Bi3CoO6 in Cmc2_1, #36 / r²SCAN+U / E_above_hull 89 meV/atom / density 8.44 g/cc / energy of formation including the spin-orbit interaction -1.112 eV/atom
TiFeIrAl in F-43m, #216, temperature: 300, carriers: electrons, doping: 19 / r²SCAN's bands with HSE06's correction to the gap (with spin-orbit coupling) / calculated electronic band gap Eg with SOC included 1.59 eV
Ag3MnF6 in P21/c / r²SCAN+U / T_Curie 5.9 K / TMF 8.1 K / Weiss constant θ 8.1 K / spin-wave bandwidth 1.5 meV / Dsw 4.8 meV Å² / micromagnetic exchange constant 0.06 pJ/m
ScZr3N4 in Pm-3m, #221 / DFT (PBEsol) / density 6.69 g/cc / total DOS at the Fermi energy 0.28 per eV per atom
Na4Li8Sn3Te12 in C2, #5 / HSEsol / total magnetic moment per atom 0.00 μ_B/atom
KSr2YBr8 in P2/m, #10 / r²SCAN+rVV10 / nearest-neighbour Y–Br distance 2.78 Å / nearest-neighbour Sr–Br distance 2.97 Å / nearest-neighbour K–Br distance 3.10 Å
Cu2SO4 in Fddd / GW (G₀W₀@r²SCAN) / calculated E_gap 3.09 eV
Zr4TaZn3 in P4/mmm, #123 / r2SCAN meta-GGA (remark: elastically unstable) / single-crystal elastic constant C11 122 GPa / single-crystal elastic constant C12 131 GPa / single-crystal elastic constant C13 102 GPa / single-crystal elastic constant C33 126 GPa / single-crystal elastic constant C44 75.6 GPa / single-crystal elastic constant C66 62.0 GPa
SeF4 in P2_12_12_1, #19 / r²SCAN+rVV10 shifted to the HSE06 gap / photon energy at which the direct absorption coefficient reaches 1 μm⁻¹ 6.43 eV / calculated absorption onset energy minus bandgap 0.32 eV / photon energy at which the direct absorption coefficient reaches 10 μm⁻¹ 6.52 eV / direct optical absorption coefficient α at λ = 589 nm 0.00 per μm / ideal solar cell efficiency for a 0.5 μm thick absorber with direct absorption only 0.0 %
MgCr4S8 in R3m, #160 / r²SCAN + SOC / spin part of the magnetisation 0.49 T
CuMgMn3O8 in C2/m, #12 / r²SCAN+U / E_VBM − E_VBM(opposite spin) 0.50 eV / E_CBM(opposite spin) − E_CBM 0.47 eV
Bi2Se3 in R-3m / HSE06 with spin-orbit coupling / signed inversion gap at the HSE06 level (positive if normal, negative if inverted) -0.26 eV / HSE06 band gap including spin–orbit coupling 0.26 eV / topologically nontrivial band gap calculated with HSE06 0.26 eV